Within MACE-MPA-0 (machine-learned potential), Zr2N (I41/amd) is found to have a unit cell volume of 195.4 Å³, a number of atoms in the cell of 12 and a volume per atom of 16.28 Å³.
Within PET-OMat-S (machine-learned potential), Si₂GeSn (No. 115) is found to have a cell volume of 99.46 Å³ and a number of formula units Z of 1.
RaBa₂Br₆ (No. 189) was studied in r²SCAN+rVV10, where its cell volume V (Z = 1) equals 309.3 Å³.
Within PET-OMat-S (machine-learned potential), NiTiSb (F-43m) is found to have a unit cell volume (Z = 4) of 210.3 Å³.
Within MACE-MPA-0 (machine-learned potential), Nb₂Cu (No. 129) is found to have a cell volume (6 atoms) of 98.17 Å³.
Within r2SCAN meta-GGA, MnRhPd (No. 107) is found to have a unit-cell volume of 85.02 Å³, a number of atoms in the cell of 6 and a volume per atom of 14.17 Å³.
NaAg3Br3I (P4/mmm) was studied in DFT (PBEsol), where its unit-cell volume (Z = 1) equals 196.6 Å³.
Within PET-OMat-S (machine-learned potential), B₇NP₆ (No. 119) is found to have a cell volume V (Z = 2) of 304.6 Å³ and a volume per atom of 10.88 Å³.
Ru2InSi (P4/mmm) was studied in r2SCAN meta-GGA, where its cell volume V (4 atoms) equals 57.44 Å³.
Within DFT (PBEsol), Bi₃Te₂Se₂ (No. 12) is found to have a unit cell volume of 451.9 Å³ and a number of formula units Z of 2.
Within DFT-LDA, hexagonal Pd2Ge (P-62m) is found to have a conventional cell volume of 129.4 Å³ and a number of atoms in the cell of 9.
MnAs (Pnma) was studied in SevenNet-l3i5 (machine-learned potential), where its unit cell volume (Z = 4) equals 114.9 Å³ and its volume per atom equals 14.36 Å³.